compound & symmetry & system & theory & remark & result \\
\hline
Ag4BiSb & F-43m, No. 216 & 121Sb nuclear gamma resonance (NGR) spectrum & r2SCAN & - & isomer shift against InSb (Sb) -4.53 mm/s; quadrupole coupling (Sb) 0.00 mm/s \\
Ga7InN8 & Cm, No. 8 & - & r2SCAN & signs depend on the cell's orientation & piezoelectric strain coefficient (d31) 0.0 pC/N; piezoelectric strain coefficient (d32) 0.8 pC/N; piezoelectric strain coefficient (d33) -0.7 pC/N; piezoelectric strain coefficient (d35) -3.5 pC/N \\
BaFe4LuO7 & P2_1, No. 4 & - & HSE06 & - & calculated least direct gap 2.33 eV \\
S7SeSn3Ti & R3m, No. 160 & uniaxial strain ∥ [0001]: +2% & PBEsol & - & electron effective mass 0.62 m_e \\
Ag6Mg8Sn & R-3, No. 148 & - & r2SCAN & - & resistivity times mean free path along worst axis 18.9 ×10⁻¹⁶ Ω m² \\
CuGe2Mg3Y3 & P-62m, No. 189 & - & r2SCAN & - & elastic constant (C11) 133 GPa; elastic constant (C12) 27.0 GPa; elastic constant (C13) 53.2 GPa; elastic constant (C33) 116 GPa; elastic constant (C44) 73.4 GPa \\
non-crystalline Si33.33O66.67 (at.%) & - & - & r2SCAN & a learned potential made the glass & static dielectric constant 3.80; electronic dielectric constant 2.14 \\
Ag3La2Se6Sn & C2/m, No. 12 & - & r2SCAN+rVV10 & - & formation energy -1.05 eV/atom \\
B4Co4Nd & P4_2/n, No. 86 & - & r2SCAN & - & resistivity times mean free path along worst axis 43.0 ×10⁻¹⁶ Ω m² \\
Sr3CaO4 & Cmmm & self-trapped hole & r2SCAN & - & trapping energy 0.36 eV; level above valence band 1.49 eV; distortion energy 1.13 eV; hopping barrier 0.06 eV \\
orthorhombic Y2W3O12 & Pbcn & - & Meep, on r2SCAN with the gap of HSE06 & - & wire-grid extinction ratio at 193 nm 5.5 dB; wire-grid transmittance at 193 nm 65 % \\
AlCa2Zn7 & P-4m2, No. 115 & - & r2SCAN & - & states at the Fermi level 0.40 per eV per atom \\